First-principles data

1. GeO2, doped with 10^15 cm⁻³ Al, grown at 950 °C with anion share 1: our DFT code (r2SCAN) (remark: an upper limit) log₁₀ of the charge carried by compensating defects in e per cm³ 12
2. BAs grown at 900 °C and anion share 1 with Be and O doping concentrations of 10^18 and 10^16 cm⁻³: VASP (PBEsol) (remark: an upper limit) log₁₀ of the charge carried by compensating defects in e per cm³ 12